Cu6GeNbS8 (space group P6_3mc) | DFT (r2SCAN) | vibrational free energy (50 K) 38 meV/atom | vibrational free energy (100 K) 35 meV/atom | vibrational free energy (200 K) 19 meV/atom | vibrational free energy (298 K) -8 meV/atom | vibrational free energy (600 K) -130 meV/atom | vibrational free energy (1000 K) -352 meV/atom
LaSbO4 (space group P2_1/c) | DFT (r2SCAN) | vibrational free energy (50 K) 64 meV/atom | vibrational free energy (100 K) 62 meV/atom | vibrational free energy (200 K) 51 meV/atom | vibrational free energy (298 K) 33 meV/atom | vibrational free energy (600 K) -59 meV/atom | vibrational free energy (1000 K) -237 meV/atom
RbSrCl3 (space group Pnma) | r2SCAN+rVV10 | vibrational free energy (50 K) 20 meV/atom | vibrational free energy (100 K) 12 meV/atom | vibrational free energy (200 K) -17 meV/atom | vibrational free energy (298 K) -57 meV/atom | vibrational free energy (600 K) -226 meV/atom | vibrational free energy (1000 K) -510 meV/atom
NiMnIn2O6 (space group P2_1/c) | r2SCAN+U | vibrational free energy (50 K) 66 meV/atom | vibrational free energy (100 K) 64 meV/atom | vibrational free energy (200 K) 56 meV/atom | vibrational free energy (298 K) 40 meV/atom | vibrational free energy (600 K) -45 meV/atom | vibrational free energy (1000 K) -212 meV/atom
GdRuO4 (space group C2/c) | DFT (r2SCAN) | vibrational free energy (50 K) 65 meV/atom | vibrational free energy (100 K) 64 meV/atom | vibrational free energy (200 K) 55 meV/atom | vibrational free energy (298 K) 38 meV/atom | vibrational free energy (600 K) -49 meV/atom | vibrational free energy (1000 K) -220 meV/atom
LiTiO(AsO4) (space group Pnma) | DFT (r2SCAN) | vibrational free energy (50 K) 76 meV/atom | vibrational free energy (100 K) 75 meV/atom | vibrational free energy (200 K) 67 meV/atom | vibrational free energy (298 K) 52 meV/atom | vibrational free energy (600 K) -27 meV/atom | vibrational free energy (1000 K) -186 meV/atom
K2TiO3 (space group Cmcm) | DFT (r2SCAN) | vibrational free energy (50 K) 55 meV/atom | vibrational free energy (100 K) 53 meV/atom | vibrational free energy (200 K) 39 meV/atom | vibrational free energy (298 K) 17 meV/atom | vibrational free energy (600 K) -88 meV/atom | vibrational free energy (1000 K) -283 meV/atom
γ-SeO2 (space group Pmc21) | r2SCAN+rVV10 | vibrational free energy (50 K) 67 meV/atom | vibrational free energy (100 K) 64 meV/atom | vibrational free energy (200 K) 52 meV/atom | vibrational free energy (298 K) 32 meV/atom | vibrational free energy (600 K) -64 meV/atom | vibrational free energy (1000 K) -247 meV/atom
antiperovskite Mn3SnN (space group Pm-3m) | DFT (r2SCAN) | vibrational free energy (50 K) 41 meV/atom | vibrational free energy (100 K) 39 meV/atom | vibrational free energy (200 K) 24 meV/atom | vibrational free energy (298 K) -1 meV/atom | vibrational free energy (600 K) -118 meV/atom | vibrational free energy (1000 K) -332 meV/atom
cubic antiperovskite Mg3SbN | DFT (r2SCAN) | vibrational free energy (50 K) 48 meV/atom | vibrational free energy (100 K) 46 meV/atom | vibrational free energy (200 K) 33 meV/atom | vibrational free energy (298 K) 12 meV/atom | vibrational free energy (600 K) -93 meV/atom | vibrational free energy (1000 K) -290 meV/atom
RbSeF5 (space group Pnma) | DFT (r2SCAN) | vibrational free energy (50 K) 45 meV/atom | vibrational free energy (100 K) 41 meV/atom | vibrational free energy (200 K) 22 meV/atom | vibrational free energy (298 K) -6 meV/atom | vibrational free energy (600 K) -130 meV/atom | vibrational free energy (1000 K) -353 meV/atom
Ba2P2O7 (space group Pnma) | DFT (r2SCAN) | vibrational free energy (50 K) 83 meV/atom | vibrational free energy (100 K) 80 meV/atom | vibrational free energy (200 K) 69 meV/atom | vibrational free energy (298 K) 50 meV/atom | vibrational free energy (600 K) -39 meV/atom | vibrational free energy (1000 K) -209 meV/atom
Li2CdSiO4 (space group Pmn2_1) | DFT (r2SCAN) | vibrational free energy (50 K) 81 meV/atom | vibrational free energy (100 K) 79 meV/atom | vibrational free energy (200 K) 72 meV/atom | vibrational free energy (298 K) 58 meV/atom | vibrational free energy (600 K) -17 meV/atom | vibrational free energy (1000 K) -169 meV/atom
antifluorite K2O | DFT (r2SCAN) | vibrational free energy (50 K) 30 meV/atom | vibrational free energy (100 K) 26 meV/atom | vibrational free energy (200 K) 7 meV/atom | vibrational free energy (298 K) -23 meV/atom | vibrational free energy (600 K) -158 meV/atom | vibrational free energy (1000 K) -397 meV/atom
Fe3Ni4 (space group Immm) | DFT (r2SCAN) | vibrational free energy (50 K) 38 meV/atom | vibrational free energy (100 K) 36 meV/atom | vibrational free energy (200 K) 22 meV/atom | vibrational free energy (298 K) -2 meV/atom | vibrational free energy (600 K) -117 meV/atom | vibrational free energy (1000 K) -330 meV/atom
6H-ZnSe | DFT (r2SCAN) | vibrational free energy (50 K) 28 meV/atom | vibrational free energy (100 K) 23 meV/atom | vibrational free energy (200 K) 2 meV/atom | vibrational free energy (298 K) -30 meV/atom | vibrational free energy (600 K) -172 meV/atom | vibrational free energy (1000 K) -420 meV/atom
Ge3Sb2O9 (space group P6_3/m) | r2SCAN+rVV10 | vibrational free energy (50 K) 70 meV/atom | vibrational free energy (100 K) 67 meV/atom | vibrational free energy (200 K) 55 meV/atom | vibrational free energy (298 K) 36 meV/atom | vibrational free energy (600 K) -58 meV/atom | vibrational free energy (1000 K) -238 meV/atom
InGa4Sb5 (space group R3m) | r2SCAN+rVV10 | vibrational free energy (50 K) 25 meV/atom | vibrational free energy (100 K) 19 meV/atom | vibrational free energy (298 K) -42 meV/atom | vibrational free energy (600 K) -195 meV/atom | vibrational free energy (1000 K) -458 meV/atom
Zr3O3N2 (space group Cmc21) | DFT (r2SCAN) | vibrational free energy (50 K) 69 meV/atom | vibrational free energy (100 K) 68 meV/atom | vibrational free energy (200 K) 60 meV/atom | vibrational free energy (298 K) 44 meV/atom | vibrational free energy (600 K) -38 meV/atom | vibrational free energy (1000 K) -202 meV/atom
cryolite (Na3AlF6) | DFT (r2SCAN) | vibrational free energy (50 K) 54 meV/atom | vibrational free energy (100 K) 52 meV/atom | vibrational free energy (200 K) 40 meV/atom | vibrational free energy (298 K) 20 meV/atom | vibrational free energy (600 K) -79 meV/atom | vibrational free energy (1000 K) -268 meV/atom
Li2C6H4O8S2·2H2O (space group P-1) | r2SCAN+rVV10 | vibrational free energy (50 K) 171 meV/atom | vibrational free energy (100 K) 170 meV/atom | vibrational free energy (200 K) 164 meV/atom | vibrational free energy (298 K) 155 meV/atom | vibrational free energy (600 K) 101 meV/atom | vibrational free energy (1000 K) -12 meV/atom
Mn3CrO8 (space group P63mc) | r2SCAN+U | vibrational free energy (50 K) 80 meV/atom | vibrational free energy (100 K) 80 meV/atom | vibrational free energy (200 K) 75 meV/atom | vibrational free energy (298 K) 64 meV/atom | vibrational free energy (600 K) -1 meV/atom | vibrational free energy (1000 K) -143 meV/atom
Ag2As2O7 (space group Fd-3m) | DFT (r2SCAN) | vibrational free energy (50 K) 67 meV/atom | vibrational free energy (100 K) 66 meV/atom | vibrational free energy (200 K) 57 meV/atom | vibrational free energy (298 K) 41 meV/atom | vibrational free energy (600 K) -43 meV/atom | vibrational free energy (1000 K) -210 meV/atom
Na3ErCl6 (space group P2_1/c) | r2SCAN+rVV10 | vibrational free energy (50 K) 26 meV/atom | vibrational free energy (100 K) 21 meV/atom | vibrational free energy (200 K) -3 meV/atom | vibrational free energy (298 K) -37 meV/atom | vibrational free energy (600 K) -186 meV/atom | vibrational free energy (1000 K) -443 meV/atom
MgFeScO4 (space group Imma) | r2SCAN+U | vibrational free energy (50 K) 70 meV/atom | vibrational free energy (100 K) 70 meV/atom | vibrational free energy (200 K) 64 meV/atom | vibrational free energy (298 K) 51 meV/atom | vibrational free energy (600 K) -24 meV/atom | vibrational free energy (1000 K) -178 meV/atom
PdSO3 (space group P21/m) | r2SCAN+rVV10 | vibrational free energy (50 K) 84 meV/atom | vibrational free energy (100 K) 82 meV/atom | vibrational free energy (200 K) 72 meV/atom | vibrational free energy (298 K) 56 meV/atom | vibrational free energy (600 K) -27 meV/atom | vibrational free energy (1000 K) -190 meV/atom
SrCo2V2O8 (space group I4_1cd) | r2SCAN+U | vibrational free energy (50 K) 68 meV/atom | vibrational free energy (100 K) 67 meV/atom | vibrational free energy (200 K) 57 meV/atom | vibrational free energy (298 K) 39 meV/atom | vibrational free energy (600 K) -50 meV/atom | vibrational free energy (1000 K) -223 meV/atom
Sn(AsO4)F (space group Pnma) | DFT (r2SCAN) | vibrational free energy (50 K) 72 meV/atom | vibrational free energy (100 K) 70 meV/atom | vibrational free energy (200 K) 60 meV/atom | vibrational free energy (298 K) 42 meV/atom | vibrational free energy (600 K) -47 meV/atom | vibrational free energy (1000 K) -219 meV/atom
La4Ga6O15 (space group Ima2) | DFT (r2SCAN) | vibrational free energy (50 K) 62 meV/atom | vibrational free energy (100 K) 60 meV/atom | vibrational free energy (200 K) 49 meV/atom | vibrational free energy (298 K) 30 meV/atom | vibrational free energy (600 K) -64 meV/atom | vibrational free energy (1000 K) -244 meV/atom
Ag2In2GeS6 (space group Cc) | DFT (r2SCAN) | vibrational free energy (50 K) 33 meV/atom | vibrational free energy (100 K) 28 meV/atom | vibrational free energy (200 K) 6 meV/atom | vibrational free energy (298 K) -26 meV/atom | vibrational free energy (600 K) -167 meV/atom | vibrational free energy (1000 K) -413 meV/atom
Zn2Mn2Nb2O9 (space group P-3c1) | r2SCAN+U | vibrational free energy (50 K) 62 meV/atom | vibrational free energy (100 K) 60 meV/atom | vibrational free energy (200 K) 50 meV/atom | vibrational free energy (298 K) 31 meV/atom | vibrational free energy (600 K) -61 meV/atom | vibrational free energy (1000 K) -239 meV/atom
Mg14NiMnO16 (space group P4/mmm) | r2SCAN+U | vibrational free energy (50 K) 72 meV/atom | vibrational free energy (100 K) 71 meV/atom | vibrational free energy (200 K) 67 meV/atom | vibrational free energy (298 K) 55 meV/atom | vibrational free energy (600 K) -15 meV/atom | vibrational free energy (1000 K) -163 meV/atom